Computed values

We ran r2SCAN on tetragonal Ti<sub>4</sub>Rh<sub>3</sub>Zn [P4/mmm] and found that its interband ε2 (0.5 eV) is 57, its interband ε2 (0.75 eV) is 49, its interband ε2 (1 eV) is 36, its interband ε2 (1.25 eV) is 33, its interband ε2 (1.5 eV) is 29 and its interband ε2 (2 eV) is 19.
We ran r2SCAN+U on monoclinic Fe<sub>3</sub>(O<sub>2</sub>)<sub>4</sub>(PO<sub>4</sub>)<sub>2</sub> [C2/m] and found that its mean phonon frequency (Fe) is 208 cm-1, its mean phonon frequency (P) is 619 cm-1 and its mean phonon frequency (O) is 444 cm-1.
When rhombohedral MgCd<sub>2</sub>Zn<sub>3</sub>O<sub>6</sub> [R3] is calculated with PET-OMat-S (machine-learned potential), the shear modulus (Hill average) is 32.60 GPa, the Young's modulus (Hill average) is 88.76 GPa, the elastic constant C11 is 151.9 GPa, the elastic constant C12 is 85.28 GPa, the elastic constant C13 is 81.53 GPa and the elastic constant C33 is 161.5 GPa.
When tetragonal PbCuSF [P4/nmm] is calculated with r2SCAN shifted to the HSE06 gap, the refractive index at long wavelengths is 2.79, the electronic permittivity is 7.76, the refractive index at 589 nm is 3.20, the birefringence at long wavelengths is 0.296, the birefringence at 589 nm is 0.583 and the onset of direct absorption at 1 per μm is 2.30 eV.